At the r2SCAN with HSE06 band edges level, a substitutional phosphorus impurity at the germanium site in Al6Ge5 [R-3c, rhombohedral] (site 12c at 0 0 0.14) shows a (+/0) thermodynamic transition level above the valence band edge of 0.82 eV and a donor ionization energy (+/0) of 0.00 eV.

At the r²SCAN level, N on As's site next to Se on As's site in zinc-blende GaAs [F-43m] (remark: the host may rearrange around N_As–Se_As(-1)) shows a (+/-) thermodynamic transition level above the valence band edge of 1.07 eV.

At the HSE06 level, a gallium-on-silver antisite in chalcopyrite AgGaSe2 (remark: further charges may be stable) shows a (2+/+) thermodynamic transition level above the valence band edge of 1.09 eV, a (2+/+) thermodynamic transition level below the conduction band edge of 0.35 eV, a (+/0) thermodynamic transition level above the valence band edge of 1.10 eV and a donor ionization energy (+/0) of 0.34 eV.

At the r2SCAN with HSE06 band edges level, a substitutional lithium impurity at the magnesium site in CdMg5S6 [C2/m, monoclinic] (site 4g at 0 0.33 0) (remark: further charges may be stable) shows a (+/-) thermodynamic transition level above the valence band edge of 0.19 eV and a (+/-) thermodynamic transition level below the conduction band edge of 2.87 eV.

At the HSE06 level, a substitutional promethium impurity at the mercury site in CdHgSSe [R3m, rhombohedral] (remark: 4f levels left out) shows a (+/0) thermodynamic transition level above the valence band edge of 0.69 eV and a donor ionization energy (+/0) of 0.00 eV.

At the PBE0 level, a silicon vacancy paired with a substitutional phosphorus impurity at the silicon site in β-N4Si3 (remark: the host may rearrange around P_Si–v_Si(-1); the host may rearrange around P_Si–v_Si(-2); P_Si–v_Si can rearrange into a lower defect) shows a (-/2-) thermodynamic transition level above the valence band edge of 3.14 eV.

According to HSE06, a phosphorus vacancy in GaP (remark: further charges may be stable) has a (+/0) thermodynamic transition level above the valence band edge of 1.35 eV, a donor ionization energy (+/0) of 0.92 eV, an acceptor ionization energy (0/-) of 1.44 eV, a (0/-) thermodynamic transition level below the conduction band edge of 0.83 eV, a (-/2-) thermodynamic transition level above the valence band edge of 1.78 eV and a (-/2-) thermodynamic transition level below the conduction band edge of 0.48 eV.

According to r2SCAN with HSE06 band edges, a scandium vacancy in Er3K4O8Sc [R-3m, rhombohedral] (remark: 4f levels left out) has a (2-/3-) thermodynamic transition level above the valence band edge of 2.10 eV and a (2-/3-) thermodynamic transition level below the conduction band edge of 3.40 eV.

According to r2SCAN with HSE06 band edges, a substitutional magnesium impurity at the silicon site in 4H-CSi (site 2a at 0 0 0) (remark: further charges may be stable) has a (-/2-) thermodynamic transition level above the valence band edge of 1.28 eV and a (-/2-) thermodynamic transition level below the conduction band edge of 1.86 eV.

According to HSE06, Au vacancy in Au2O(SeO3)2 [Pba2] (remark: further charges may be stable) has a (+/-) thermodynamic transition level above the valence band edge of 1.46 eV, a (+/-) thermodynamic transition level below the conduction band edge of 1.53 eV, a (-/2-) thermodynamic transition level above the valence band edge of 2.55 eV and a (-/2-) thermodynamic transition level below the conduction band edge of 0.45 eV.

According to r2SCAN with HSE06 band edges, a zinc-on-barium antisite in Ba3O6PtZn [R-3c, rhombohedral] (remark: further charges may be stable) has a (+/0) thermodynamic transition level above the valence band edge of 0.53 eV and a donor ionization energy (+/0) of 3.78 eV.

At the HSE06 level, a substitutional sulfur impurity at the arsenic site in As4Si2Sr3 [C2/c, monoclinic] (site 8f at 0.24 0.43 0.25) shows a (+/0) thermodynamic transition level above the valence band edge of 1.47 eV and a donor ionization energy (+/0) of 0.03 eV.

According to r2SCAN with HSE06 band edges, C on O's site in AgCoO2 [P63/mmc] (site 4f at 1/3 2/3 0.16) (remark: further charges may be stable) has a (-/2-) thermodynamic transition level above the valence band edge of 2.31 eV and a (-/2-) thermodynamic transition level below the conduction band edge of 0.45 eV.

According to HSE06, a zinc-on-tellurium antisite in MgTe3Zn2 [Cc, monoclinic] (site 4a at 0.37 0.24 0.63) has a (2+/+) thermodynamic transition level above the valence band edge of 1.05 eV, a (2+/+) thermodynamic transition level below the conduction band edge of 1.54 eV, a (+/0) thermodynamic transition level above the valence band edge of 1.07 eV, a donor ionization energy (+/0) of 1.51 eV, an acceptor ionization energy (0/-) of 1.75 eV and a (0/-) thermodynamic transition level below the conduction band edge of 0.83 eV.

According to HSE06, a native tungsten interstitial in 2H-Se2W has a (-/2-) thermodynamic transition level above the valence band edge of 1.34 eV and a (-/2-) thermodynamic transition level below the conduction band edge of 0.18 eV.

At the r2SCAN with HSE06 band edges level, a lanthanum-on-thulium antisite in orthorhombic perovskite LaO3Tm (remark: further charges may be stable; 4f levels left out) shows an acceptor ionization energy (0/-) of 5.42 eV, a (0/-) thermodynamic transition level below the conduction band edge of 1.03 eV, a (-/2-) thermodynamic transition level above the valence band edge of 5.52 eV, a (-/2-) thermodynamic transition level below the conduction band edge of 0.93 eV, a (2-/3-) thermodynamic transition level above the valence band edge of 5.61 eV and a (2-/3-) thermodynamic transition level below the conduction band edge of 0.84 eV.